formula; space group; method; mass per unit volume [g/cm^3]
Bi2 Ca1 Ir1 O8; Cmmm, #65; DFT-r2SCAN; 7.88